Simulation summary

MgCdCu<sub>2</sub>O<sub>4</sub> (space group P4mm) by rev-vdW-DF2 -> cell volume V 106.3 Å³, number of formula units Z 1, volume per atom 13.29 Å³
LaSeF (space group P63/mmc) by DFT-HSE06 -> unit cell volume (6 atoms) 126.6 Å³